DFT results

Calculations on Ba2GaBiSb (space group Pmmn) with r2SCAN+rVV10 yield an ωp of 3.16 eV, a Fermi velocity vF (rms) of 5.76 ×10⁵ m/s, an electrical resistivity times electron MFP of 33.3 ×10⁻¹⁶ Ω m², a minimum plasma frequency of 0.99 eV, a maximum plasma frequency of 4.92 eV and an electrical resistivity times electron mean free path (ρ·λ) for transport along the best axis of 16.1 ×10⁻¹⁶ Ω m². With OFR2, we obtain for Ta8Pd (space group I4/mmm) a D(E) averaged from about 0.2 eV below to about 0.2 eV above EF of 0.740 states/eV per atom. With r2SCAN+rVV10, we obtain for C12H9BrClN3O3 (space group Cc) a NN C–H separation of 1.08 Å, a NN C–O separation of 1.21 Å, a NN O–N separation of 1.24 Å, a NN C–N separation of 1.31 Å, a nearest-neighbour spacing d(C–C) of 1.38 Å and a NN C–Cl separation of 1.73 Å. Calculations on TiMn4Co10Ga5 (space group R-3m) with r2SCAN yield an orbital-resolved DOS at EF for Ti 3d (eV⁻¹ per Ti atom) of 0.28, an orbital-resolved DOS at EF for Mn 3d (eV⁻¹ per Mn atom) of 0.39, an orbital-resolved DOS at EF for Co 3d (eV⁻¹ per Co atom) of 0.52, an orbital-resolved DOS at EF for Ga 4s (eV⁻¹ per Ga atom) of 0.022 and an orbital-resolved DOS at EF for Ga 4p (eV⁻¹ per Ga atom) of 0.17. Calculations on La5RuSn2 (space group Pbam) with r2SCAN yield a resistivity–mean free path product along the worst axis of 36.7 ×10⁻¹⁶ Ω m². Calculations on ordered BaTe0.5Se0.5 (space group Pmmn) with r2SCAN+rVV10 yield a ratio of bulk to shear moduli (K/G) of 1.73, a longitudinal elastic wave velocity (vl) of 3.55 km s⁻¹, a shear sound velocity of 2.03 km s⁻¹, an average sound speed v_avg of 2.26 km s⁻¹, a θD of 197 K and a minimum lattice thermal conductivity κ_min of 0.36 W/(m K). With r2SCAN + SOC, we obtain for Rb2Ge3Br8 (space group C2/m) a valence-band spin-splitting energy of 0.00 meV, a valence-band spin-splitting constant of 0.00 eV Å, a spin-orbit-induced spin splitting in the conduction band of 0.00 meV and a linear spin-splitting coefficient of the conduction band of 0.00 eV Å. With r2SCAN+rVV10, we obtain for MgHg2Se3 (space group Imm2) a me* (DOS) of 0.068 m_e, an electron effective density of states (Nc) at 300 K of 4.5e+17 cm⁻³, an E_CB2 − E_CB1 of 3.01 eV, an effective mass of a hole (m*h) of 0.60 m_e, a density of states effective mass of holes of 1.0 m_e and a valence band effective density of states Nv at 300 K of 2.7e+19 cm⁻³. With r2SCAN+rVV10, we obtain for FrBiSe2 (space group R-3m) an effective hole mass parallel to the ab plane of 0.73 m_e and a hole effective mass along [001] of 1.6 m_e. With r2SCAN+U, we obtain for NaGe2VO6 (space group C2/c) (remark: without LO-TO splitting) an ω_max(Γ) of 907 cm^-1. Calculations on AgMnCl4 (space group C2/c) with r2SCAN+U+rVV10 shifted to the HSE06 gap yield a computed absorption onset relative to the band gap of 0.15 eV, an E_onset (direct absorption, α = 10/μm) of 1.52 eV, an absorption coefficient at 589 nm from direct transitions of 1.7 per μm and a photovoltaic efficiency limit of a 0.5 μm film from direct optical transitions of 23.2 %. Calculations on NaSr2NpO6 (space group P21/c) with HSE06 yield a computed minimum direct band gap of 3.19 eV, a computed energy gap including spin-orbit interaction of 2.87 eV and a computed minimum direct band gap with spin-orbit coupling of 2.87 eV. With HISS, we obtain for the La2Pd3Zn6 (10-10) surface (space group P-62m) (d_slab = 13.2 Å) a vacuum work function of 3.55 eV. With LDA, we obtain for L12 PtNi3 (+2% equibiaxial strain in (110), other strain components zero) a D(E) averaged from about 0.2 eV below to about 0.2 eV above EF of 1.782 states/eV per atom, an average Fermi velocity of 2.371 10⁵ m/s, a degree of spin polarisation around EF of -53.82 %, a largest local magnetic moment (spin contribution) of 0.609 μ_B, an energy relative to the unstrained structure of 15.65 meV atom⁻¹ and an average in-plane stress (tensile positive) of 10.58 GPa. Calculations on LaCu2Au10 (space group Fmmm) with r2SCAN yield a resistivity–mean free path product along the worst axis of 20.7 ×10⁻¹⁶ Ω m². Calculations on Ca4AsNTe (space group Cmcm) with r2SCAN+rVV10 yield a bulk modulus of 56 GPa.